Computed values

We ran r²SCAN+D3(BJ) on ordered AgTa0.5Nb2.5O8 in P1, No. 1 (remark: doubtful: it includes the strain energy of another functional's geometry) and found that its formation energy is -2.59 eV per atom.

We ran DFT (LDA) on K2CdSiTe4 in Fmm2, No. 42 (remark: doubtful: it includes the strain energy of another functional's geometry) and found that its formation energy is -0.57 eV per atom.

When Na2BaNpF8 (sodium barium neptunium fluoride) in I-4m2, No. 119 is calculated with r²SCAN+U, the formation energy is -3.71 eV per atom.

We ran DFT (r2SCAN) on intermetallic HfMnAl5 in P4/mmm, No. 123 and found that its formation energy is -0.30 eV per atom.

We ran DFT (r2SCAN) on Ce2AmN3 (cerium americium nitride) in Immm, No. 71 and found that its formation energy is -1.56 eV per atom.

We ran hybrid DFT (HSE06) on BiSO3F in P21/m, No. 11 (remark: doubtful: it includes the strain energy of another functional's geometry) and found that its formation energy is -1.46 eV per atom.

We ran PET-MAD-S 1.6 (machine-learned potential) on Zn4S2SeTe in P-4m2 and found that its formation energy is -0.84 eV per atom.

We ran PET-OMAD-S (machine-learned potential) on ordered Ba0.5Sr0.5Mg0.5Zn0.5Si in Pm, No. 6 (superlattice, 2/2 stacking) and found that its formation energy is -0.39 eV per atom.

We ran DFT (r2SCAN) on intermetallic SrHg2Sn2 in C2/m, No. 12 and found that its formation energy is -0.40 eV per atom.

When Au2Se3 (gold selenide) in C2/c, No. 15 is calculated with r²SCAN+rVV10, the formation energy is 0.02 eV per atom.

When intermetallic SrCaZnGa in Amm2, No. 38 is calculated with DFT-PBEsol, the formation energy is -0.30 eV per atom.

When Li3O (lithium oxide) in P21/m, No. 11 is calculated with DFT (r2SCAN), the formation energy is -1.47 eV per atom.

We ran revPBE+D3 on alpha′-NaV2O5 and found that its formation energy is -2.23 eV per atom.

When ordered Rb0.5K0.5AgTe in P-3m1, No. 164 is calculated with DFT-PBEsol, the formation energy is -0.60 eV per atom.

When intermetallic Ni3Ir in Pmmn, No. 59 is calculated with DFT (r2SCAN), the formation energy is 0.03 eV per atom.

When C16H20MnN6O8 in P-1 is calculated with r²SCAN+rVV10, the formation energy is -0.45 eV per atom.